DFT results

Calculations on Ag2NiGeO4 [Pc] with r2SCAN meta-GGA (remark: another spin order may be lower) yield a magnetic moment per formula unit of 2.01 μB.